First-principles data

With HISS, we obtain for VCo$_3$Al$_2$ (P4/mmm) (remark: doubtful) a unit cell volume (Z = 1) of 73.44 Å³ and a volume per atom of 12.24 Å³.

Calculations on VSn$_2$PtS$_8$ (P$\bar{3}$m1) with r2SCAN+rVV10 yield a cell volume V of 249.1 Å³, a number of atoms in the cell of 12 and a volume per atom of 20.75 Å³.

Calculations on HgPo (Fm$\bar{3}$m) with OFR2 yield a volume of the conventional unit cell (8 atoms) of 235.8 Å³.

Calculations on Cu$_4$AgIn (Cmmm) with rev-vdW-DF2 yield a conventional cell volume of 170.8 Å³ and a number of atoms in the cell of 12.

Calculations on Cs$_3$LiAu$_4$ (I$\bar{4}$3m) with DFT-PBE yield a cell volume V of 645.0 Å³ and a number of formula units Z of 2.

Calculations on SrRu$_2$O$_6$ (C2/m) with DFT-r2SCAN yield a volume of the unit cell (18 atoms) of 254.2 Å³.

With DFT-r2SCAN, we obtain for Mn$_7$Fe$_2$Sb$_8$ (Cm) a unit cell volume (34 atoms) of 695.3 Å³.

Calculations on KGe3As3 (C2/m) with r2SCAN+rVV10 yield a volume of the conventional unit cell (28 atoms) of 737.8 Å³.

Calculations on PtAgC4N4 (Cmcm) with r2SCAN+rVV10 yield a unit cell volume of 702.6 Å³ and a number of atoms in the cell of 40.

Calculations on As$_2$S$_2$Se (R$\bar{3}$m) with DFT (LDA) yield a volume of the conventional unit cell (hexagonal axes) of 299.0 Å³ and a number of atoms in the cell of 15.

With DFT-PBEsol, we obtain for SiZr$_2$N (Immm) a unit cell volume (8 atoms) of 122.4 Å³ and a volume per atom of 15.31 Å³.

With DFT-PBE, we obtain for Ca$_2$CuSi$_3$ (Fmmm) a unit cell volume (48 atoms) of 980.2 Å³ and a volume per atom of 20.42 Å³.

With DFT-PBEsol, we obtain for Cs$_2$Cd$_2$SSe$_2$ (C2/m) a unit cell volume (14 atoms) of 455.6 Å³.

With DFT-PBEsol, we obtain for MgHfNi$_2$ (Fm$\bar{3}$m) a unit cell volume of 231.4 Å³ and a number of atoms in the cell of 16.

Calculations on NbIn2 (P4/mmm) with vdW-DF-C09 yield a cell volume V of 64.07 Å³ and a number of atoms in the cell of 3.

Calculations on CdBi$_2$S$_4$ (C2/m) with DFT-r2SCAN yield a volume of the unit cell of 704.1 Å³, a number of atoms in the cell of 28 and a volume per atom of 25.15 Å³.

With HSE06+D3, we obtain for As2 Be2 Cu1 K1 (R-3m) a conventional cell volume (hexagonal axes, 18 atoms) of 302.6 Å³.

With DFT-r2SCAN, we obtain for PuTa$_2$Ru$_3$ (P4/mmm) a volume of the conventional unit cell (Z = 1) of 103.7 Å³ and a volume per atom of 17.28 Å³.

Calculations on Fe2In3 (P-3m1) with DFT-r2SCAN yield a volume of the unit cell of 96.13 Å³ and a number of formula units Z of 1.

With DFT-PBEsol, we obtain for InGaZnO$_4$ (Imma) a unit-cell volume of 323.9 Å³ and a number of formula units Z of 4.

With DFT-r2SCAN, we obtain for Zr$_2$NbCd$_3$ (P4/mmm) a cell volume of 127.1 Å³ and a number of formula units Z of 1.

With DFT-HSE06, we obtain for Cu$_2$Si (P$\bar{6}$2m) a volume of the conventional unit cell (9 atoms) of 111.6 Å³ and a volume per atom of 12.40 Å³.

With DFT-r2SCAN, we obtain for Cs$_2$AsF$_5$ (I4mm) a volume of the conventional unit cell of 362.7 Å³, a number of formula units Z of 2 and a volume per atom of 22.67 Å³.

With SevenNet-l3i5 (machine-learned potential), we obtain for WMoO6 (P4/mmm) a cell volume V (8 atoms) of 114.6 Å³.